crystal, symmetry, method, bulk modulus [GPa]
WP, P-6m2, PET-OMAD-S (machine-learned potential), 244